Simulation summary

formula, symmetry, lab value, theory, result
Bi4TeS5, C2/m, -, r2SCAN, ion-clamped dielectric constant 17.46
Cu3F7Na, C2/c, -, HSE06, ion-clamped dielectric constant 2.33; index of refraction 1.53; optical birefringence 0.078; sub-bandgap reflectance 0.044; optical polarizability 9.58 Å³ per formula unit
Co2PdRhO6, R3, -, HSE06, ion-clamped dielectric constant 10.7; index of refraction 3.27; optical birefringence 0.227; sub-bandgap reflectance 0.282; optical polarizability 18.2 Å³ per formula unit
Tl3TaO4, P63, -, r2SCANh, ion-clamped dielectric constant 3.70; lowest Γ-point optical vibrational wavenumber 23 1/cm; highest Γ-point phonon frequency including LO–TO splitting 848 1/cm
F6Mn2Sr, C2/m, -, r2SCAN+U and HSE06, ion-clamped dielectric constant 2.06; ionic part of the relative permittivity 5.61; index of refraction 1.44; optical birefringence 0.018; sub-bandgap reflectance 0.032; optical polarizability 8.90 Å³ per formula unit
BiGaO5Sr, C2/c, -, HSE06, ion-clamped dielectric constant 3.96; index of refraction 1.99; optical birefringence 0.047; sub-bandgap reflectance 0.109; optical polarizability 13.7 Å³ per formula unit
Ag3FO4S, P-43m, -, HSE06, ion-clamped dielectric constant 3.14; index of refraction 1.77; optical birefringence 0.000; sub-bandgap reflectance 0.078; optical polarizability 12.4 Å³ per formula unit
LiNO3, R-3c, "refractive index = 1.735 (at 589 nm, in the basal plane)", r2SCAN, ion-clamped dielectric constant 2.56; ionic part of the relative permittivity 4.23; index of refraction 1.60; optical birefringence 0.265; sub-bandgap reflectance 0.053; optical polarizability 3.86 Å³ per formula unit
IrNb3(PO4)6, R3, -, r2SCAN, ion-clamped dielectric constant 3.86; ionic part of the relative permittivity 7.13; index of refraction 1.97; optical birefringence 0.033; sub-bandgap reflectance 0.106; optical polarizability 55.4 Å³ per formula unit
CeS3Sc, Pnma, -, HSE06, ion-clamped dielectric constant 6.78; index of refraction 2.60; optical birefringence 0.074; sub-bandgap reflectance 0.198; optical polarizability 17.7 Å³ per formula unit
Cu3O4Ti, C2/m, -, HSE06, ion-clamped dielectric constant 5.55; index of refraction 2.36; optical birefringence 0.318; sub-bandgap reflectance 0.163; optical polarizability 13.7 Å³ per formula unit
Ag2BaSSiTe3, Cm, -, r2SCAN and r2SCAN+rVV10, ion-clamped dielectric constant 7.54; index of refraction 2.75; optical birefringence 0.293; sub-bandgap reflectance 0.217; optical polarizability 38.6 Å³ per formula unit; highest polar LO phonon frequency 520 1/cm
AsIn3Se6, P-1, -, r2SCAN and r2SCAN+rVV10, ion-clamped dielectric constant 8.67; ionic part of the relative permittivity 7.77; index of refraction 2.95; optical birefringence 0.280; sub-bandgap reflectance 0.243; optical polarizability 46.8 Å³ per formula unit
tysonite F3La, P-3c1, "refractive index = 1.592 (single crystal, at 1064 nm, 300 K)", r2SCAN, ion-clamped dielectric constant 2.76; ionic part of the relative permittivity 12.1; index of refraction 1.66; optical birefringence 0.004; sub-bandgap reflectance 0.062; optical polarizability 4.83 Å³ per formula unit
langasite-type Ca3Ga3O14Si2Ta, -, -, PBEsol, ion-clamped dielectric constant 3.55
AuNbO8P2, C2/m, -, HSE06, ion-clamped dielectric constant 3.06; index of refraction 1.75; optical birefringence 0.097; sub-bandgap reflectance 0.074; optical polarizability 18.8 Å³ per formula unit